Calculated properties

MgCr$_{2}$B$_{6}$ (magnesium chromium boride) (space group Immm, orthorhombic) | DFT-r2SCAN | volume of the conventional unit cell: 160.9 Å³ | number of formula units Z: 2
Mn-Ir compound Mn$_{5}$Ir$_{4}$ (space group I4/mmm, tetragonal) | HSE12s (remark: not the ground state; doubtful) | cell volume (18 atoms): 278.1 Å³
MnNiRh14 (space group P4/mmm) | DFT-r2SCAN | cell volume V (Z = 1): 217.3 Å³
ZrVSi$_{2}$ (zirconium vanadium silicide) (space group P2$_{1}$/m, monoclinic) | DFT-PBEsol | unit cell volume: 121.3 Å³ | number of atoms in the cell: 8
Ga$_{2}$AlB$_{3}$ (gallium aluminum boride) (space group P-3m1, trigonal) | DFT-r2SCAN | unit cell volume (12 atoms): 136.1 Å³ | volume per atom: 11.34 Å³
Ta$_{2}$CN (space group P6$_{3}$/mmc, hexagonal) | DFT-r2SCAN | unit cell volume (Z = 2): 87.36 Å³ | volume per atom: 10.92 Å³
C$_{2}$H$_{6}$Hg (space group P2$_{1}$/c, monoclinic) | HSE06+D3(BJ) | cell volume V (36 atoms): 393.8 Å³ | volume per atom: 10.94 Å³
Li$_{4}$C$_{2}$SO$_{5}$ (space group C2, monoclinic) | MACE-MPA-0 (machine-learned potential) | volume of the conventional unit cell (Z = 2): 272.4 Å³